Calculated properties

| compound | symmetry | method | remark | result |
|---|---|---|---|---|
| V4Co3Os | Im-3m, #229 | r²SCAN | - | unit cell volume (16 atoms) 200.3 Å³; volume per atom 12.52 Å³ |
| Ag3BiSe3 | R-3, #148 | r2SCAN+rVV10 | - | unit cell volume (hexagonal axes, 42 atoms) 1006 Å³ |
| BiNbC2 | R3m, #160 | PET-OMat-S+D3(BJ) (machine-learned potential) | - | unit cell volume (hexagonal axes) 217.9 Å³; number of formula units Z 3 |
| HfNbInC | P-3m1 | r²SCAN | - | unit cell volume (8 atoms) 133.3 Å³ |
| NaPr4N2I7 | Pna21, #33 | r2SCAN+rVV10 | - | unit cell volume (Z = 4) 1845 Å³ |
| Ba3Sc4O9 | R-3 | r²SCAN | - | unit cell volume (hexagonal axes) 691.2 Å³; number of formula units Z 3 |
| C15 GdFe2 | Fd-3m | revPBE | - | unit cell volume (Z = 8) 404.4 Å³; volume per atom 16.85 Å³ |
| ordered Cd0.125Hg0.5Zn0.375Se | R3m, #160 | Stillinger-Weber (force field) | - | unit cell volume (hexagonal axes) 1242 Å³; number of atoms in the cell 48; volume per atom 25.88 Å³ |
| MnCo2 | P-3m1, #164 | LDA | - | unit cell volume 29.18 Å³; number of atoms in the cell 3 |
| Al4(P2S6)3 | C2, #5 | HSE06+D3 | - | unit cell volume 1091 Å³; number of formula units Z 2 |
| Au3Ti10N9 | R-3m | r²SCAN | - | unit cell volume (hexagonal axes) 720.7 Å³; number of atoms in the cell 66; volume per atom 10.92 Å³ |
| TiNbVSi6 | P2, #3 | SevenNet-l3i5 (machine-learned potential) | - | unit cell volume (Z = 1) 125.7 Å³ |
| HoCoGa5 | P4/mmm | r²SCAN | - | unit cell volume (Z = 1) 117.1 Å³ |
| CuAl2 (copper dialuminide) | Pnma, #62 | LDA | - | unit cell volume (Z = 4) 170.3 Å³ |
| HfZr2NbSe8 | I4/mmm, #139 | PBEsol | - | unit cell volume (24 atoms) 535.7 Å³ |
| In5GaP2As4 | Cm, #8 | PBE | - | unit cell volume (Z = 2) 661.0 Å³ |
| LaRuPbSi | P21/m, #11 | PBEsol | - | unit cell volume (8 atoms) 175.0 Å³; volume per atom 21.87 Å³ |
| ordered GeSe0.5Te0.5 | P4/mmm, #123 | PET-OMat-S (machine-learned potential) | - | unit cell volume (4 atoms) 100.2 Å³; volume per atom 25.05 Å³ |
| Cr4Ni | Fmmm, #69 | HSEsol | - | unit cell volume (Z = 4) 213.5 Å³; volume per atom 10.68 Å³ |
| K6FeSb5S12 | C2 | r2SCAN+rVV10 | - | unit cell volume (48 atoms) 1356 Å³; volume per atom 28.25 Å³ |
| IBr (iodine monobromide) | Cmcm, #63 | optB86b-vdW | - | unit cell volume 290.2 Å³; number of atoms in the cell 8 |
| Sc2GeS | R-3m, #166 | HSE06 | - | unit cell volume (hexagonal axes) 233.4 Å³; number of formula units Z 3 |
| Cr5B3 | I4/mcm, #140 | r²SCAN | - | unit cell volume (Z = 4) 288.6 Å³ |
| CoRu3As8 | P2/m, #10 | r²SCAN | - | unit cell volume (Z = 1) 197.9 Å³; volume per atom 16.49 Å³ |
| AlTaC2 | R-3m | PBE | - | unit cell volume (hexagonal axes, Z = 3) 126.6 Å³ |
| Y5Al2Bi | I4/mcm, #140 | r2SCAN+rVV10 | - | unit cell volume 874.9 Å³; number of formula units Z 4 |
| Pt2PdMn3 | P3m1 | SevenNet-l3i5 (machine-learned potential) | not the ground state | unit cell volume 87.94 Å³; number of atoms in the cell 6 |
| Sb2B4O8(C2O4) | P21/c, #14 | r2SCAN+rVV10 | - | unit cell volume (40 atoms) 515.2 Å³; volume per atom 12.88 Å³ |
| Si (silicon) | C2/m, #12 | PET-OMat-S (machine-learned potential) | - | unit cell volume 339.8 Å³; number of atoms in the cell 16 |
| LaZn3Si | Fmm2, #42 | r2SCAN+SOC | - | unit cell volume 374.8 Å³; number of atoms in the cell 20 |
| Mn3SiBi2 | P-1, #2 | r2SCAN+rVV10 | - | unit cell volume (Z = 7) 844.2 Å³; volume per atom 20.10 Å³ |
| YRu2P2 | I4/mmm, #139 | PBE | - | unit cell volume 157.5 Å³; number of atoms in the cell 10 |